First-principles data

RuBaO4 [I-42m, No. 121]; r2SCAN; E_form: -1.76 eV/atom
hexagonal close-packed Lu, under 4 GPa pressure; PBEsol; ρ × λ parallel to the c axis: 5.538 10⁻¹⁶ Ω m²
RuPo2 [P21/m, No. 11]; r2SCAN+rVV10; bulk modulus K: 49 GPa
GaZn3Cs2Sb4 [C222, No. 21]; r2SCAN+rVV10; crystal density: 5.59 g/cm³; signed distance to the hull of all other phases (positive above): 4 meV/atom; cohesive energy E_c: 2.44 eV/atom; DOS at E_F: 0.23 per eV per atom
β-HfNBr; r2SCAN+D4; conduction-band density of states effective mass: 3.01 mₑ; smallest splitting between the lowest and next conduction bands near the conduction band minimum: 1.27 eV; smallest principal value of the conduction-band effective mass tensor: 0.60 mₑ; electron effective mass in the heaviest direction: 38.64 mₑ; interband spacing to the next-higher band at the electron band edge: 1.30 eV; hole density-of-states effective mass: 1.72 mₑ
GaEu2O4 [I4/mmm, No. 139]; r2SCAN; maximum local magnetic moment: 6.32 Bohr magnetons; volume magnetization μ_0M: 1.70 T; spin polarization ratio at the Fermi energy (absolute value): 100 %; energy change from FM to the most stable non-FM ordering: 3 meV per magnetic atom
Mg2CdN2 [P-3m1, No. 164]; CHGNet 0.3.0+D3(BJ) (machine-learned potential) (remark: without LO-TO splitting); highest phonon wavenumber at q = 0 (without LO–TO splitting): 451 cm^-1
CrAt3 [P63/mcm, No. 193]; r2SCAN+rVV10; crystal density: 7.45 g/cm³; signed distance to the hull of all other phases (positive above): 30 meV/atom
ZrHf2CN2 [P3m1, No. 156]; PBEsol; lowest ω_opt(Γ) (< 0 if imaginary): 103.8 cm^-1; 300 K lattice-scattering resistivity in the basal plane: 12.84 uOhm cm; c-axis electron-phonon resistivity at 300 K: 14.77 uOhm cm; λ: 0.617; electron mean free path at 300 K: 7.166 nm
CuKTe [P4/nmm, No. 129]; PBEsol; hole conductivity effective mass (directional harmonic mean): 0.315 mₑ
BiCa3O [Pm-3m, No. 221]; r2SCAN (remark: the magnetic order is undecided); magnetization M: 0.03 μ_B/atom
B-doped SiGe (6% Ge, [B] = 10^18.6 cm⁻³) grown at 900 °C; HSE (25% exact exchange in Si, 33% in Ge); acceptor ionisation energy: 0.0271 eV
FeBiO3 [R3c, No. 161], FM state; PBEsol; calculated band gap: 0.00 eV
NbTaLi2O6 [R3, No. 146], (0001)-plane biaxial strain: +2.4%; AM05; calculated lowest direct bandgap: 3.312 eV
Pb2CdPd5Mg2 [R3m, No. 160]; a learned potential, quasi-harmonic to first order, on a structure that the potential relaxed and DFT didn't; direction-averaged linear CTE at 300 K (MLIP): 17.7 ×10⁻⁶ K⁻¹; mean linear thermal expansion coefficient from 300 to 1000 K predicted by a machine-learning potential: 18.0 ×10⁻⁶ K⁻¹; average Grüneisen parameter at 300 K from a machine-learning potential: 2.65; MLIP-predicted isochoric thermal pressure coefficient at 300 K: 6.22 MPa/K; lattice thermal expansion coefficient (1/a)(da/dT) at 300 K with an ML potential: 17.7 ×10⁻⁶ K⁻¹; coefficient of thermal expansion in the b direction at 300 K calculated with a machine learning interatomic potential: 17.7 ×10⁻⁶ K⁻¹
BeCN2 [Cmc21, No. 36]; r2SCAN; crystal density: 2.16 g/cm³; signed distance to the hull of all other phases (positive above): 65 meV/atom; cohesive energy E_c: 5.77 eV/atom